Simulation summary

Q: What does PET-OMAD-S (machine-learned potential) give for L11 silver antimony telluride?
A: The conventional cell volume (hexagonal axes, Z = 3) is 323.7 Å³.